crystal & symmetry & theory & result \\
\hline
intermetallic Ca$_2$Pd$_3$ & Immm & r2SCAN meta-GGA & volume of the conventional unit cell (Z = 2) 209.4 Å³; volume per atom 20.94 Å³ \\
Cu$_8$Hg$_3$WSi$_4$Te$_8$Se$_8$ & C2 & r2SCAN+rVV10 & volume of the conventional unit cell 1574 Å³; number of atoms in the cell 64 \\
Ac2Pt3GaSi4 & P-4m2 & r2SCAN meta-GGA & volume of the conventional unit cell (10 atoms) 193.2 Å³ \\
Ru$_3$InSi$_2$ (ruthenium indium silicide) & P4/mmm & PET-MAD-S 1.6 (machine-learned potential) & volume of the conventional unit cell (Z = 1) 82.65 Å³ \\
B1 NpTe & - & r2SCAN meta-GGA & volume of the conventional unit cell 246.7 Å³; number of formula units Z 4 \\
MgSc$_2$SiO$_6$ & P-6m2 & vdW-DF-C09 & volume of the conventional unit cell 107.6 Å³; number of atoms in the cell 10; volume per atom 10.76 Å³ \\
intermetallic MoRu & Pm-3m & DFT-LDA & volume of the conventional unit cell 28.47 Å³; number of atoms in the cell 2 \\
NH$_4$WO$_3$ & P-4m2 & r2SCAN meta-GGA & volume of the conventional unit cell 62.10 Å³; number of atoms in the cell 9 \\